Calculated properties

[MACE-MPA-0 (machine-learned potential)] rhombohedral GaIn3Sc3N7 [R3m]: formation energy per atom = -0.70 eV atom⁻¹
[r2SCAN+rVV10] rhombohedral BiRbPo2 [R-3m]: formation energy per atom = -0.56 eV atom⁻¹
[BEEF-vdW] cubic AuCaSrSb [F-43m]: formation energy per atom = -0.94 eV atom⁻¹
[HSE06+D3] rhombohedral Bi2SeS2 [R-3m]: formation energy per atom = -0.38 eV atom⁻¹
[PET-OMat-S (machine-learned potential)] cubic FeY3Sb [Pm-3m]: formation energy per atom = -0.24 eV atom⁻¹
[DFT-r2SCAN] spinel zinc rhodium oxide: formation energy per atom = -1.15 eV atom⁻¹
[PET-MAD-S 1.6 (machine-learned potential)] monoclinic PAs3Te6 [P21/m]: formation energy per atom = 0.06 eV atom⁻¹
[r2SCAN+rVV10] trigonal ordered Cs1.5Na1.5Bi [P3m1]: formation energy per atom = -0.48 eV atom⁻¹
[DFT-r2SCAN] tetragonal Co5Rh4 [I4/mmm] (remark: doubtful: it includes the strain energy of another functional's geometry): formation energy per atom = 0.03 eV atom⁻¹
[DFT-r2SCAN] Fe2Pt5Al [Cmmm]: formation energy per atom = -0.53 eV atom⁻¹
[r2SCAN+rVV10] orthorhombic Ru2P2Se [Cmmm]: formation energy per atom = -0.34 eV atom⁻¹
[DFT-r2SCAN] Hg4OS3 [P-43m]: formation energy per atom = -0.18 eV atom⁻¹
[DFT-r2SCAN] tetragonal Pt2NbCd [P4/mmm]: formation energy per atom = -0.60 eV atom⁻¹
[DFT-r2SCAN] hexagonal MnVSi [P-62m]: formation energy per atom = -0.44 eV atom⁻¹
[DFT-r2SCAN] rhombohedral VTiC2 [R-3m]: formation energy per atom = -0.77 eV atom⁻¹
[DFT-r2SCAN] rhombohedral CaGeB2O6 [R-3]: formation energy per atom = -2.60 eV atom⁻¹